Calculated properties

Pt2Bi3Te (P-3m1); r2SCAN+D4; cell volume (Z = 2) 319.1 Å³
A15 Ta3Au (Pm-3n); r²SCAN; cell volume V (8 atoms) 141.3 Å³; volume per atom 17.66 Å³
3R-calcium digermanide; optB86b-vdW; conventional cell volume (hexagonal axes) 213.6 Å³; number of atoms in the cell 9
K2ZnTiSe4 (I-4); r2SCAN+rVV10; unit cell volume 466.2 Å³; number of formula units Z 2
Sc3Hg4C (R-3m); r²SCAN; cell volume V (hexagonal axes, Z = 3) 489.4 Å³
Li4SiGeO6 (Cm); LDA; volume of the unit cell 240.1 Å³; number of formula units Z 2
Sn2Cd2SeTe3 (Pmm2); rev-vdW-DF2; volume of the conventional unit cell 231.2 Å³; number of formula units Z 1
Cs3CdBr5 (I4/mcm); r2SCAN+rVV10; conventional cell volume (36 atoms) 1404 Å³
Cd5Mn3Cl16 (Cm); r2SCAN+U+rVV10; cell volume V 1160 Å³; number of formula units Z 2; volume per atom 24.17 Å³
Ba2YTaO6 (Fm-3m); PET-OMAD-S (machine-learned potential); unit cell volume 596.9 Å³; number of formula units Z 4
Ti2HfCN2 (I4/mmm); r2SCAN+D3(BJ); unit cell volume (12 atoms) 125.3 Å³; volume per atom 10.44 Å³
Rb5H4Cl (Immm); SevenNet-0 (machine-learned potential); conventional cell volume 618.2 Å³; number of formula units Z 2
antimony telluride (R-3m); SevenNet-l3i5+D3(BJ) (machine-learned potential); volume of the unit cell (hexagonal axes) 470.9 Å³; number of formula units Z 3
C54-titanium disilicide; PBEsol; cell volume (24 atoms) 331.0 Å³; volume per atom 13.79 Å³
YLuAl2O6 (P-3m1); r²SCAN; volume of the unit cell 115.4 Å³; number of formula units Z 1; volume per atom 11.54 Å³
KAlTe2 (C2/c); mBEEF; conventional cell volume (16 atoms) 617.0 Å³
AlIn5N6 (R3); LDA; cell volume V (hexagonal axes, Z = 3) 506.4 Å³
La2Pd2GeAs (P-6m2); HSEsol+SOC; unit-cell volume 132.6 Å³; number of atoms in the cell 6
Ta4AlC3 MAX phase; HSEsol; unit cell volume 200.0 Å³; number of formula units Z 2; volume per atom 12.50 Å³
Zr3RuO (Cmcm); r²SCAN; unit cell volume 335.8 Å³; number of formula units Z 4; volume per atom 16.79 Å³
BeMgZn2S4 (P-42m); MS1; conventional cell volume 152.5 Å³; number of atoms in the cell 8
Sr2CaMgSn2 (P21/m); HSE06; cell volume (12 atoms) 389.9 Å³
KCrPO4 (Fdd2); r2SCAN+U+rVV10; volume of the unit cell (56 atoms) 697.2 Å³
FeNiO2 (C2/m); MACE-MPA-0 (machine-learned potential) (remark: doubtful: it relaxed to a cell whose proportions differ from the given one's by over 8%); unit-cell volume (8 atoms) 81.54 Å³
Co4HfNbSi4 (Cmmm); PBEsol; cell volume (20 atoms) 254.5 Å³
Ba2SrZrAl2O9 (P-3m1); HSE06; cell volume V (Z = 1) 187.6 Å³
beryllium sulfide (P4_2/mnm); r²SCAN; volume of the unit cell 120.7 Å³; number of atoms in the cell 8; volume per atom 15.09 Å³
CaCO3 (Cmcm); r²SCAN; conventional cell volume 252.8 Å³; number of atoms in the cell 20
Bi4AsO4I (C2/m); r²SCAN; unit-cell volume 407.3 Å³; number of formula units Z 2
ScZrP2 (R-3m); PET-OMat-S (machine-learned potential); cell volume V (hexagonal axes, 12 atoms) 222.8 Å³
sodium yttrium oxide (C2/c); PBE; unit cell volume (32 atoms) 445.8 Å³
mullite-type BiMn2O5; r2SCAN+D3; unit cell volume (Z = 4) 366.1 Å³; volume per atom 11.44 Å³